compound  symmetry  system  method  result
Y(BH4)3  Fm-3c  Be at the B position  HSE06  E(+/-) - E_VBM 3.93 eV; E_CBM - E(+/-) 1.96 eV
CePt3Si  P4mm  -  r2SCAN  shortest Pt–Si bond length 2.30 angstrom; shortest Ce–Pt bond length 2.99 angstrom